Calculated properties

With PET-OMAD-S (machine-learned potential), we obtain for Sc3S (space group Cmcm) a unit cell volume of 305.9 Å³ and a number of atoms in the cell of 16.